Computed values

crystal; symmetry; theory; remark; result
FeNi₄P; Cmcm, no. 63; DFT-r2SCAN; -; unit-cell volume (Z = 4) 262.6 Å³
Au₃Sn; Pm3̄m, no. 221; DFT-r2SCAN; -; "unit-cell volume 76.16 Å³; number of formula units Z 1"
Ti₂Ir₃Al₂; R3̄m, no. 166; DFT-r2SCAN; -; "unit-cell volume (hexagonal axes) 326.6 Å³; number of formula units Z 3"
Pd2In3; P63/mmc; rMS-RPBEl; -; "unit-cell volume 214.1 Å³; number of formula units Z 2"
Mg₂La₃YO₈; Amm2, no. 38; DFT-PBEsol; -; unit-cell volume (28 atoms) 362.6 Å³
ZnAl2S4; Fd-3m; revPBE; -; "unit-cell volume (Z = 8) 1050 Å³; volume per atom 18.74 Å³"
low cristobalite (SiO₂); -; non-SCC DFTB (tight binding); -; "unit-cell volume 162.2 Å³; number of atoms in the cell 12"
Ag₇Ga; Fmmm, no. 69; DFT-r2SCAN; -; "unit-cell volume (32 atoms) 546.7 Å³; volume per atom 17.09 Å³"
RuOF₃; C2, no. 5; DFT-r2SCAN; -; unit-cell volume (20 atoms) 244.6 Å³
orthorhombic MnP; -; DFT-r2SCAN; -; "unit-cell volume 98.72 Å³; number of atoms in the cell 8; volume per atom 12.34 Å³"
Pr₂PdZnO₆; R3̄, no. 148; DFT-PBEsol; -; unit-cell volume (hexagonal axes, 30 atoms) 356.8 Å³
Cr₁₆Ta₁₅VO₈₈; R3m, no. 160; r2SCAN+rVV10; -; "unit-cell volume (hexagonal axes, 360 atoms) 5018 Å³; volume per atom 13.94 Å³"
Cu₃AuLi₁₆; I4/m, no. 87; DFT-PBEsol; -; "unit-cell volume 621.4 Å³; number of atoms in the cell 40"
TaPtSe2Te2; Pm; optB88-vdW; -; "unit-cell volume 155.1 Å³; number of formula units Z 1"
Hf₂Si₃C₄Ge; R3m, no. 160; rev-vdW-DF2; -; "unit-cell volume (hexagonal axes, 30 atoms) 409.6 Å³; volume per atom 13.65 Å³"
TaCoSi; Pnma; r2SCAN+rVV10; -; unit-cell volume (Z = 4) 155.4 Å³
Ag2Ga2SeSTe2; C2; DFT (LDA); -; unit-cell volume (16 atoms) 399.4 Å³
Bi₂VSbO₈; P1̄, no. 2; DFT-PBE; -; "unit-cell volume 158.8 Å³; number of atoms in the cell 12"
Be₅O₄Te; P4̄2₁m, no. 113; HSEsol; -; unit-cell volume (Z = 2) 201.8 Å³
In5GaN6; Cm; SevenNet-l3i5 (machine-learned potential); -; unit-cell volume (Z = 2) 368.1 Å³
Ti₄AlAsN₂; P6̄m2, no. 187; DFT-r2SCAN; -; "unit-cell volume 104.0 Å³; number of formula units Z 1"
GaIn₂N₃; P3̄m1, no. 164; DFT-PBEsol; -; unit-cell volume (6 atoms) 69.08 Å³
MnGeS3; C2/c; r2SCAN+rVV10; -; "unit-cell volume 812.4 Å³; number of formula units Z 8"
Ni6CoPt; P-6m2; HSE12s; doubtful: the cell isn't fully relaxed; "unit-cell volume 103.5 Å³; number of atoms in the cell 8"